Calculated properties

Task: estimate the DFT (LDA) result for orthorhombic CsRbCaBrI3 in Imm2.
Answer: conventional cell volume (Z = 2) 591.8 Å³ and volume per atom 42.27 Å³

Task: estimate the AM05 result for rhombohedral Na2TaNbS6 in R3.
Answer: unit cell volume (hexagonal axes) 673.5 Å³ and number of formula units Z 3

Task: estimate the DFT-r2SCAN result for tetragonal Cd2SCl2 in I-42d.
Answer: volume of the conventional unit cell (20 atoms) 470.4 Å³ and volume per atom 23.52 Å³

Q: What does MACE-MPA-0 (machine-learned potential) give for cubic La3YO in Pm-3m?
A: The volume of the unit cell (Z = 1) is 139.6 Å³.